r2SCAN meta-GGA run on tetragonal Ru2PdPt9 in P4/mmm, tetragonal finished: energy above the convex hull = 27 meV per atom, cohesive energy = 5.65 eV per atom, DOS at the Fermi level = 1.22 per eV per atom, Sommerfeld constant without mass enhancement = 34.6 mJ/(mol K²), density ρ = 18.91 g/cc, ΔE_f with SOC = 0.007 eV per atom
r2SCAN meta-GGA run on monoclinic Ba3Pt2Sn4 in C2/m, monoclinic finished: energy above the convex hull = 53 meV per atom, cohesive energy = 4.21 eV per atom, DOS at the Fermi level = 0.47 per eV per atom, Sommerfeld constant without mass enhancement = 9.90 mJ/(mol K²), density ρ = 7.32 g/cc, ΔE_f with SOC = -0.805 eV per atom